DFT results

Crystal & Space group & Theory & Mean Bader atomic volume of yttrium [Å^3] & Mean Bader atomic volume of nickel [Å^3] & Mean Bader atomic volume of zinc [Å^3] \\
\hline
Y$_{2}$NiZn$_{16}$ & R3m, No. 160 & DFT (r2SCAN) & 16.3 & 14.6 & 15.1 \\